Simulation summary

[r²SCAN] Sr3Pt2Zn (space group Pnma): volume of the conventional unit cell (24 atoms) = 668.4 Å³
[PBEsol] cubic Br3CsPb: unit cell volume = 202.4 Å³, number of atoms in the cell = 5
[PBE+D3(BJ)] Nb2S4Se4SnW (space group Pmm2): unit-cell volume = 246.0 Å³, number of atoms in the cell = 12
[r²SCAN] C4NbZr3 (space group R-3m): unit cell volume (hexagonal axes, Z = 3) = 301.7 Å³